Calculated properties

K$_2$Hg$_6$S$_7$ (P$\bar{4}$2$_1$m) by DFT (r2SCAN) -> conventional cell volume 797.4 Å³, number of formula units Z 2
Ba$_2$LuTaO$_6$ (Fm$\bar{3}$m) by hybrid DFT (HSE06) -> conventional cell volume 589.6 Å³, number of formula units Z 4, volume per atom 14.74 Å³
V₂TiMoO₈ (No. 65) by DFT (PBE) -> conventional cell volume (24 atoms) 253.7 Å³, volume per atom 10.57 Å³
BaCaCuIn (R3m) by r2SCAN+rVV10 -> conventional cell volume (hexagonal axes) 415.6 Å³, number of formula units Z 3
MgAgF4 (P21/c) by DFT (PBEsol) -> conventional cell volume (12 atoms) 150.5 Å³, volume per atom 12.54 Å³
KCeFeSe$_3$ (Cmcm) by r2SCAN+rVV10 -> conventional cell volume 671.0 Å³, number of atoms in the cell 24
Ag$_5$Se (P$\bar{6}$2m) by DFT (PBEsol) -> conventional cell volume (6 atoms) 103.6 Å³
SrCu2GeO4 (I-42m) by DFT (PBEsol) -> conventional cell volume (16 atoms) 198.0 Å³